La2SnSi2 (P4/mbm)
functional: r2SCAN
average Bader volume per La atom: 23.5 Å^3
average Bader volume per Sn atom: 31.1 Å^3
average Bader volume per Si atom: 25.1 Å^3

In₃O₂ (No. 164)
functional: r2SCAN
theoretical density: 6.85 g/cm³
E_hull (compound itself excluded from the hull): 50 meV per atom
cohesion energy: 3.76 eV/atom
DOS at E_F: 0.15 per eV per atom

NbNi₂Si (No. 8)
functional: r2SCAN
heat of formation: -0.5 eV/atom

CdAg₂Cs₂ (No. 166)
functional: r2SCAN+rVV10
first-neighbor distance r(Ag–Cd): 2.83 Å
first-neighbor distance r(Cs–Ag): 3.42 Å

Sn₂CdCaSe₄ (No. 10), nitrogen-for-selenium substitution (N(Se)), 2m site at (0.26, 0, 0.76)
functional: HSE06
acceptor level (0/−) above E_v: 0.00 eV
acceptor level (0/−) below E_c: 0.27 eV

Ra2ZrSe4 (I4/mmm)
functional: HSE06
computed direct gap E_g^dir: 1.12 eV
computed fundamental gap including spin–orbit effects: 0.94 eV
computed minimum vertical band gap in the presence of SOC: 0.94 eV

double-layer Cu₂Cl(OH)₃
functional: r2SCAN+rVV10
W_sep: 0.694 J m-2
tangential interface stiffness (K_t): 39.9 GPa/nm
interlayer gap between outermost atomic planes: 1.49 Å

Pb2HfTiO6 (P4mm)
functional: r2SCAN with the gap of HSE06, with independent particles
k_film(532 nm): 0.00
refractive index n of the film at 532 nm: 2.48

Pt₈Co₂Mn (No. 12)
functional: MS-PBEl
net magnetic moment μ: 0.9 Bohr magnetons per atom

SnRuLa₃ (No. 221), pressure: 1 GPa
functional: r2SCAN
lattice parameter a: 5.401 Å
theoretical density: 6.709 g/cm³
mean nearest-neighbour distance: 2.924 Å
distance from ruthenium to the closest atom in its first coordination shell: 2.700 Å
maximum distance from Ru to its first-shell neighbors: 2.700 Å
ΔV/V: -1.698 %

C14 WBe2 (P63/mmc), (10-10) surface, ending in 2 Be over W2Be
functional: r2SCAN
vacuum work function: 4.7 eV

RuFe₂Cr (No. 139)
functional: vdW-DF
remark: doubtful: it includes the strain energy of another functional's geometry
heat of formation: 0.2 eV/atom

Al₂ZnMn (No. 119)
functional: r2SCAN
max. atomic-sphere spin moment m_s: 3.05 μ_B

hemihedrite (Cr₆ZnPb₁₀Si₂O₃₂F₂)
functional: r2SCAN
fluorine 2p occupation number per atom: 5.6
centre of gravity of the occupied F 2p states with respect to the top of the valence band: -3.18 eV

SnCoTcTi (No. 216)
functional: HSE06
size of the largest magnetic moment inside any cobalt atomic sphere: 1.43 μ_B
size of the largest magnetic moment inside any titanium atomic sphere: 0.13 μ_B

Ga₄B₂As₅Sb (No. 156)
functional: PBEsol
volume per atom: 20 A^3/atom